[the study of adsorption in HSE06 (starting from r²SCAN's structures)] (010)-oriented Sc₂SiSb surface (Cmcm): ΔE_O* (HSE06) = 0.03 eV
[r2SCAN meta-GGA] Y₂Au₃Sn₂ (R3̄m): bare intraband plasma frequency ħω_p = 3.43 eV, minimum unscreened ħω_p over polarizations = 2.69 eV, lowest plasmon frequency = 12.74 eV, plasmonic quality factor −ε1/ε2 at 633 nm = 0.12, fraction of incident sunlight absorbed by an opaque specimen = 40 %, T_vis of a 10 nm film = 21 %
[PET-OMat-S (machine-learned potential)] Sr₄AuGa (P4/mmm): bulk modulus K = 20 GPa
[r2SCAN meta-GGA] InGeNbO₆ (P4₂nm) (remark: signs depend on the cell's orientation): e15 = 0.58 C m⁻², e31 = 0.52 C m⁻², e33 = 0.49 C m⁻²
[GAM] Cs₂KMoBrF₅ (I4mm): volume per atom = 25.0 Å3/atom
[r2SCAN meta-GGA] UPuRuPd (F4̄3m): ratio of absorption cross-section to particle volume for a small sphere suspended in water at wavelengths of 400 to 700 nm = 8.1 μm²/μm³, ratio of absorption cross-section to particle volume for a small sphere suspended in water at wavelengths of 700 to 1350 nm = 2.2 μm²/μm³
[PET-OMat-S (machine-learned potential)] WRuCoPt (Pmmm): softest optical mode frequency at q = 0 (negative if unstable) = 50.99 cm-1
[r2SCAN meta-GGA] Sr₂PtZn₄Ge₃ (P4̄m2): volume per atom = 19.9 Å3/atom